Q: What does SevenNet-l3i5 (machine-learned potential) give for Ta2Os in P-3m1?
A: The bulk modulus B_0 is 254 GPa.

Q: What does PBEsol give for Cu2HgSiSe4 in I-42m?
A: The lowest ω_opt(Γ) (< 0 if imaginary) is 34.38 cm^-1.

Q: What does HSE06 give for LuScMn2Ru2Si4 in C222?
A: The net magnetization is 0.58 Bohr magnetons per atom.

Q: What does r2SCAN give for the (001) surface of HoBi2O4Cl in P4/mmm (ending in half a plane of Cl over Bi, from the bulk band edges) (remark: 4f levels left out)?
A: The conduction band minimum below the vacuum level is 5.05 eV.

Task: estimate the r2SCAN+rVV10 result for Ag5Si2Te7 in C2.
Answer: N_4d(E_F) of Ag in states/(eV·Ag atom) 0.21, N_3p(E_F) of Si in states/(eV·Si atom) 0.037, N_5s(E_F) of Te in states/(eV·Te atom) 0.004 and N_5p(E_F) of Te in states/(eV·Te atom) 0.69

Task: estimate the r2SCAN result for LaCoAl6 in P4/mmm.
Answer: heat of formation -0.37 eV per atom

Q: What does AM05 give for WPt2Co in Cmcm?
A: The electronic DOS in a window of about ±0.2 eV centered on the Fermi energy is 0.921 states/eV per atom, the spin polarisation in the vicinity of the Fermi level is -28.15 % and the maximum site-projected spin moment is 0.356 Bohr magnetons.

Q: What does r2SCAN give for Sc2InN in P6_3/mmc?
A: The modulus of rigidity (G) is 75 GPa and the modulus of elasticity is 183 GPa.

Q: What does r2SCAN give for a neutral gallium-site vacancy in ZrAuGa in P6_3/mmc (Ga-rich)?
A: The formation energy before geometry optimization is 2.31 eV and the change in net magnetic moment is 0.5 Bohr magnetons.

Task: estimate the r2SCAN+rVV10 result for C28H22N2O18Sm2 in P-1.
Answer: modulus of rigidity (G) 14.7 GPa, modulus of elasticity 38.1 GPa, ν 0.30, mass density 2.34 g/cm³, hydrostatic bulk modulus 27.1 GPa and universal elastic anisotropy index 5.4

Q: What does r2SCAN give for a pair made of carbon incorporated on the silicon sublattice and antimony incorporated on the silicon sublattice in zinc-blende Si0.5Ge0.5 (an ordered alloy) (remark: C_Si–Sb_Si(+1) can rearrange into a lower defect)?
A: The ΔE relative to the closest pair (lowest found, q = +1, d = 5.55 Å) is 0.06 eV.

Task: estimate the r2SCAN result for NiTi6N4 in Cmcm.
Answer: real permittivity ε′ at 633 nm -3.6 and imaginary part of the dielectric function at 633 nm 16

Q: What does r2SCAN give for a neutral Si vacancy in MgCdSi2P4 in I-4 (site 2b at 0 0 0.5, Si-rich) (remark: ends as P on Si's site beside a vacancy of P)?
A: The change in net magnetic moment is 0.0 Bohr magnetons.

Task: estimate the r2SCAN result for ScTi4N6 in Cmcm.
Answer: N_3d(E_F) of Sc in states/(eV·Sc atom) 0.067, N_3d(E_F) of Ti in states/(eV·Ti atom) 0.33 and N_2p(E_F) of N in states/(eV·N atom) 0.046

Q: What does r2SCAN + SOC give for electrons as charge carriers in ordered Sc0.25Ga0.75N in Cm?
A: The Seebeck coefficient at 600 K and a carrier concentration of 1e+18 cm⁻³ is -391 μV K⁻¹, the Seebeck coefficient at 600 K and a carrier concentration of 1e+19 cm⁻³ is -202 μV K⁻¹ and the Seebeck coefficient at 600 K and a carrier concentration of 1e+20 cm⁻³ is -66 μV K⁻¹.

Q: What does PBEsol give for Cs2KH6N3 in Cm (remark: doubtful)?
A: The reciprocal of the direction-averaged inverse hole effective mass is 3.388 m0.

Q: What does HSE06 give for C18H4N2O4 in P21/c?
A: The computed band gap is 2.40 eV.

Task: estimate the r2SCAN+U result for Ca2YbCu2O4Cl2 in I4/mmm.
Answer: net magnetization 0.00 Bohr magnetons per atom

Task: estimate the r2SCAN result for Ba3Cu11 in Immm.
Answer: atomic volume 19.3 Å³ per atom

Task: estimate the r2SCAN result for Cr3FeIr12 in P4/mmm.
Answer: absolute value of the spin moment μ_S at the Fe site (SOC included) 3.20 Bohr magnetons, absolute value of the spin moment μ_S at the Ir site (SOC included) 0.28 Bohr magnetons and total spin mag. moment incl. SO coupling 0.63 μB per formula unit

Task: estimate the r2SCAN+rVV10 result for a tetragonal ZnSnP2(110)/tetragonal CuGaSe2(110) heterostructure (remark: not checked against measurements).
Answer: valence-band edge of the film above that of the substrate -0.29 eV and conduction-band edge of the film above that of the substrate 0.43 eV

Q: What does r2SCAN give for Ga in Ru?
A: The change in stacking fault energy per unit solute concentration is -36.799 mJ/m² per at.%, the stacking fault energy (SFE) of the pure host is 702.062 mJ/m² and the volume change per solute atom is 0.881 Å3.

Q: What does HSE06 give for B on Ga's site next to Li on Ga's site in wurtzite GaN in P63mc (remark: the host may rearrange around B_Ga–Li_Ga(+2); the host may rearrange around B_Ga–Li_Ga(+1))?
A: The double donor level (+2/+1) above E_v is 0.02 eV and the double donor level (+2/+1) below E_c is 3.18 eV.

Task: estimate the r2SCAN result for CuGeON in Pmc2_1 (remark: signs depend on the cell's orientation).
Answer: r23 Pockels coefficient 1.21 pm/V, r33 Pockels coefficient -1.20 pm/V, r42 Pockels coefficient 0.55 pm/V, r51 Pockels coefficient 0.36 pm/V and r13 Pockels coefficient 0.26 pm/V

Task: estimate the r2SCAN result for the (001) TcAl6 surface in Cmcm (Al termination above TcAl2).
Answer: work function 4.44 eV

Task: estimate the r2SCAN result for Bi2TeS2 in R3m.
Answer: Kurtz–Perry effective second-harmonic generation coefficient d_KP 258 pm/V, maximum SHG coefficient d for parallel pump and harmonic polarizations 383 pm/V and Miller's delta 0.094 pm/V

Q: What does r2SCAN+rVV10 give for Ba3Zn2Bi4 in C2/m?
A: The barium 5p occupation number per atom is 6.0, the band center ε_5p − E_F of occupied Ba states is -14.12 eV, the zinc 3d occupation number per atom is 10, the band center ε_3d − E_F of occupied Zn states is -7.52 eV, the bismuth 6s occupation number per atom is 1.9 and the band center ε_6s − E_F of occupied Bi states is -10.81 eV.

Q: What does vdW-DF give for Hf2Ti2Cr3N7 in R3m?
A: The electronic DOS in a window of about ±0.4 eV centered on the Fermi energy is 0.308 states/eV per atom, the spin polarisation in the vicinity of the Fermi level is -32.76 % and the maximum site-projected spin moment is 2.229 Bohr magnetons.

Q: What does r2SCAN+rVV10 give for Im-3m K(110) on Fd-3m LaMg2(110)?
A: The W_sep is 0.714 J/m^2, the shortest interatomic distance across the interface is 3.62 Å and the work function difference (film minus the substrate) is -1.26 eV.

Q: What does r2SCAN give for BaAl2O4 in Ama2 (at 300 K)?
A: The median heat-carrier speed is 2.5 km/s.

Q: What does r2SCAN give for LaCuO3 in Pbcm (at 300 K)?
A: The median mean free path (MFP) of heat-conducting phonons is 81 nm, the median heat-carrier speed is 2.7 km/s and the median relaxation time τ of the heat carriers is 23 ps.

Q: What does r2SCAN give for GdRu2Al10 in Cmcm?
A: The net magnetization is 0.00 Bohr magnetons per atom.